Simulation summary

an AlGa2Ni4PSi4(111) slab (space group P-42m, no. 111) (sites: 2) was studied in RPA, on RPBE's structures, where its ΔE_H* (RPA) equals -0.17 eV, its ΔE_ads of CO at the RPA level equals -0.33 eV and its E_ads(H) − E_ads(CO) (RPA) equals 0.15 eV.